DFT results

compound & symmetry & method & ε_1 at 633 nm & imaginary permittivity ε″ at 633 nm \\
\hline
La3AgIn12 & P4/mmm & r2SCAN meta-GGA & -22 & 24 \\